First-principles data

HSE06 with spin-orbit coupling predicts that monoclinic Zn4Be12PoSe15 [Cm, No. 8] has an E_g (HSE06+SOC) of 2.30 eV, a HSE06 spin splitting at the valence band maximum of 27 meV, a coefficient of the k-linear term in the valence-band-edge spin splitting calculated with HSE06 of 0.55 eV Å, a Rashba contribution to the spin texture at the valence band edge (HSE06) of 60 %, a HSE06 VB-edge uniaxial spin fraction of 97 % and an overall uniaxial spin fraction at the valence band maximum in HSE06 of 88 %.